[PBE] cubic LaEuCoAl6 (F-43m): cell volume V (Z = 4) = 702.4 Å³, volume per atom = 19.51 Å³
[r²SCAN] rhombohedral Co3CuGe4 (R3): cell volume V (hexagonal axes, Z = 3) = 300.2 Å³, volume per atom = 12.51 Å³
[r²SCAN] orthorhombic TlTi6O4N4 (Pmmn): cell volume V = 713.4 Å³, number of formula units Z = 4
[r²SCAN] tetragonal Ti2NiAu (P4mm): cell volume V (Z = 1) = 60.38 Å³, volume per atom = 15.09 Å³
[r²SCAN] YNiSi (I41md): cell volume V = 216.5 Å³, number of atoms in the cell = 12
[PET-OMat-S (machine-learned potential)] tetragonal PtOS (P4/nmm): cell volume V = 77.25 Å³, number of atoms in the cell = 6
[r2SCAN+U] monoclinic Ti3SnO8 (P2): cell volume V (12 atoms) = 128.0 Å³
[r²SCAN] monoclinic Y2Hf2Mo7O28 (C2/c): cell volume V (156 atoms) = 2613 Å³
[PBE] tetragonal MnCo2Pd (P4mm): cell volume V = 51.45 Å³, number of atoms in the cell = 4
[PBE] hexagonal Pt2Si (P6_3/mmc): cell volume V (6 atoms) = 91.06 Å³
[rev-vdW-DF2] orthorhombic Zn2SSe (Amm2): cell volume V = 160.3 Å³, number of formula units Z = 2, volume per atom = 20.04 Å³
[optB86b-vdW] scheelite-type SrMoO4 (I41/a): cell volume V (24 atoms) = 350.6 Å³
[r²SCAN] orthorhombic La5In2Sn2 (Cmce): cell volume V (36 atoms) = 1220 Å³
[r²SCAN] hexagonal AcCuP (P6_3/mmc): cell volume V = 130.5 Å³, number of atoms in the cell = 6, volume per atom = 21.75 Å³
[HISS] orthorhombic BaZnSn (Cmcm): cell volume V = 380.7 Å³, number of formula units Z = 4, volume per atom = 31.73 Å³
[WC] Ga2AlAsSb2 (P3m1): cell volume V (6 atoms) = 161.3 Å³